First-principles data

Sr2TiSiO6 in Fm-3m | r2SCAN+rVV10 | unit cell volume 427.6 Å³ | number of formula units Z 4